Formula; Space group; Theory; Vibrational contribution to the entropy at 50 K [J/(mol K)]; Vibrational contribution to the entropy at 100 K [J/(mol K)]; Vibrational contribution to the entropy at 200 K [J/(mol K)]; Vibrational contribution to the entropy at 298 K [J/(mol K)]; Vibrational contribution to the entropy at 600 K [J/(mol K)]; Vibrational contribution to the entropy at 1000 K [J/(mol K)]; experimental value
Li2SeO4·H2O; P21; r²SCAN; 16; 48; 112; 168; 297; 406; standard entropy 181.76 J/(mol K) for Li2SeO4(H2O) (298.15 K, derived from Gibbs energy and enthalpy)
BaCa2SbP; P4mm; r2SCAN+rVV10; 34.5; 82.5; 152.0; 198.0; 282.5; 346.0; -
NiAs-type SbTi; -; r²SCAN; 7.0; 22.8; 49.6; 67.8; 101.6; 126.8; -
B20 CrSi; -; r²SCAN; 1.2; 8.0; 26.8; 42.6; 74.6; 99.4; standard entropy 44.8 J/(mol K) (B20, 298 K)
GeO; Pca21; r2SCAN+rVV10; 4.8; 14.4; 33.0; 48.0; 79.0; 103.6; GeO (phase not stated): standard entropy 50 J/(mol K) (298.15 K, brown form)
ThCr2Si2-type BaP2Zn2; -; r²SCAN; 24.5; 67.0; 133.5; 179.0; 263.0; 326.0; -
trigonal Ba3S2Se; P-3m1, trigonal; r2SCAN+rVV10; 36.0; 100.2; 189.6; 246.6; 349.2; 425.4; -
hexagonal CCaFKO3; P-6m2, hexagonal; r²SCAN; 12.6; 50.4; 115.5; 163.1; 261.1; 342.3; -
half-Heusler AuMgSn; F-43m, cubic; r²SCAN; 17.1; 46.2; 89.4; 117.3; 168.3; 206.4; -
LaZnSn; P63/mmc; r²SCAN; 17.4; 50.4; 95.7; 124.5; 175.8; 213.9; -
cubic AlFeHfIr; F-43m, cubic; r²SCAN; 6.8; 30.0; 77.2; 112.0; 178.4; 228.8; -
NaLa6OsI12; R-3; r2SCAN+rVV10; 248; 510; 830; 1024; 1370; 1624; -
tetragonal Fe5Ni2; I4/mmm, tetragonal; r²SCAN; 11.2; 49.0; 130.9; 191.8; 308.0; 396.2; -
triclinic B2GaNiO6; P-1, triclinic; r2SCAN+U; 3; 19; 71; 124; 252; 365; -
tetragonal AsCdK; P4/nmm, tetragonal; r2SCAN+rVV10; 18.9; 52.2; 97.8; 126.6; 178.2; 216.0; -
triclinic AgFeO7V2; P-1, triclinic; r2SCAN+U; 25; 75; 169; 245; 407; 539; -
rhombohedral Br8CdMn3; R-3m, rhombohedral; r2SCAN+U+rVV10; 83; 214; 395; 509; 715; 868; -
In3AlN4; Cm; r²SCAN; 12.0; 42.4; 102.4; 155.2; 272.8; 369.6; -
YAuIn; P-62m; r²SCAN; 20.4; 54.9; 101.1; 129.9; 181.5; 219.3; -
Ba2Y3Si2O8F5; Pba2; r²SCAN; 36; 122; 298; 440; 738; 980; -
monoclinic Mg2MnN2; C2/m, monoclinic; r²SCAN; 3.0; 15.5; 51.0; 85.0; 159.5; 220.5; -
monoclinic MgNaO6WY; P21, monoclinic; r²SCAN; 10; 42; 121; 189; 339; 460; -
tetragonal BaMnPr2S5; I4/mcm, tetragonal; r²SCAN; 39.6; 116.1; 235.8; 316.8; 468.0; 581.4; -
orthorhombic CuGaO2; Pna21, orthorhombic; r²SCAN; 15.6; 38.8; 76.4; 105.6; 167.2; 216.0; CuGaO2 (R-3m): standard entropy 83.3 J/(mol K) (298 K)
triclinic CrGa2S4; P-1, triclinic; r2SCAN+rVV10; 19.6; 60.9; 140.0; 198.8; 314.3; 401.8; -
Ba2NiWO6; Fm-3m; r2SCAN+U; 17; 63; 154; 228; 382; 505; -
TiAs2O7; P21/c; r²SCAN; 13; 45; 117; 180; 321; 440; -
tetragonal MoNTa; P4/nmm, tetragonal; r²SCAN; 3.3; 16.8; 44.7; 66.9; 113.7; 150.3; -
monoclinic K3LuO8P2; P21/m, monoclinic; r²SCAN; 28; 97; 218; 311; 510; 675; -
PbErCuSe3; Pnma; r²SCAN; 51.0; 118.8; 210.6; 267.6; 370.8; 447.0; -
monoclinic Be2O10P3Rb; C2/c, monoclinic; r²SCAN; 26; 72; 163; 245; 446; 629; -
hexagonal InMnS7Y3; P63, hexagonal; r²SCAN; 37; 121; 270; 376; 575; 726; -